At the r2SCAN with HSE06 band edges level, C_O in In₆MoO₁₂ (R3̄) (site 18f at 0.02 0.18 0.88) shows an unpaired electron number in the q = +4 state of 0.00, an unpaired electron number in the q = +3 state of 1 and an unpaired electron number in the q = -2 state of 0.00.
According to r2SCAN with HSE06 band edges, Fe_Li in α-pentalithium aluminate (site 8c at 0.17 0.62 0.61) has an unpaired electron number in the q = +2 state of 5, an unpaired electron number in the q = +1 state of 4, an unpaired electron number in the q = 0 state of 3 and an unpaired electron number in the q = -1 state of 2.
At the r2SCAN with HSE06 band edges level, Liᵢ in CrVO4-type indium phosphate (remark: further charges may be stable) shows an unpaired electron number in the q = +1 state of 0.00 and an unpaired electron number in the q = 0 state of 1.
According to r2SCAN with HSE06 band edges, v_O in barium zinc pyrophosphate (BaZnP₂O₇) (P1̄) (site 2i at 0.07 0.89 0.3) has an unpaired electron number in the q = +2 state of 0.00, an unpaired electron number in the q = 0 state of 0.00, an unpaired electron number in the q = -1 state of 1 and an unpaired electron number in the q = -2 state of 0.00.